Simulation summary

Calculations on CaO10Sn4Sr [P1, #1] with PBEsol yield a unit cell volume (16 atoms) of 216.4 Å³.
With PBEsol, we obtain for AlCuIr [P3m1, #156] a unit cell volume (3 atoms) of 40.18 Å³ and a volume per atom of 13.39 Å³.
With PBEsol, we obtain for AsBaFe2P [I4mm, #107] a cell volume V (Z = 2) of 179.7 Å³.
With LDA, we obtain for Sr2Bi [I4/mmm] a volume of the conventional unit cell (Z = 4) of 435.8 Å³.
With PBEsol, we obtain for AgCaInSi2 [I-4m2, #119] a unit cell volume of 203.7 Å³ and a number of atoms in the cell of 10.
Calculations on ordered LiBr0.5I0.5 [P4/mmm, #123] with PET-OMat-S (machine-learned potential) yield a unit-cell volume of 97.11 Å³, a number of atoms in the cell of 4 and a volume per atom of 24.28 Å³.
Calculations on Co2Sn3 [P6_3/mmc, #194] with PET-OMat-S (machine-learned potential) yield a unit cell volume (Z = 2) of 188.6 Å³.
With HSE06, we obtain for Ti5WO13 [P21/c] a unit cell volume (76 atoms) of 807.9 Å³.